Simulation summary

compound; space group; theory; cell volume (6 atoms) [Å³]
AuGaZr; P63mc, No. 186; DFT (PBEsol); 108.7